{"formula": "BiN", "sg": "C2/m", "xc": "PET-OMat-S+D3(BJ) (machine-learned potential)", "volume of the conventional unit cell [Å³]": 267.2, "number of atoms in the cell": 8, "volume per atom [Å³]": 33.40}
{"formula": "C₅H₅Br₂N", "sg": "Pca2₁", "xc": "vdW-DF3-opt2", "volume of the conventional unit cell [Å³]": 667.5, "number of formula units Z": 4}